* IrInO₄ [P2/c], double counting: following, bands: r2scan, kelvin: 600, wavelength: 633: r²SCAN+DMFT at 600 K with no U on the anions, paramagnetic, from the conductivity under 0.5 eV plasma energy from the DMFT conductivity integrated up to 0.5 eV 3.05 eV